BLYP gives PdAuCoSn2 [P3m1, trigonal] a unit cell volume of 100.6 Å³, a number of atoms in the cell of 5 and a volume per atom of 20.12 Å³.
r²SCAN gives hexagonal close-packed technetium a unit cell volume (2 atoms) of 28.45 Å³.